Simulation summary

Ba6S5F (C2/m) | r2SCAN+rVV10 | ΔEf -2.5 eV/atom